1. monoclinic In3Ga3STe5 [Cm], free-standing 2D crystal, number of layers: 1: HSE06+D3(BJ) (remark: doubtful: it includes the strain energy of another functional's geometry) E_f -0.30 eV atom⁻¹